Calculated properties

At the r²SCAN level, Zr₂Pt₃ (#63) shows a DOS(E_F) of 0.47 per eV per atom.